Calculations on LuIn3 [Pm-3m] with PET-MAD-S 1.6 (machine-learned potential) yield a volume of the unit cell (Z = 1) of 93.79 Å³ and a volume per atom of 23.45 Å³.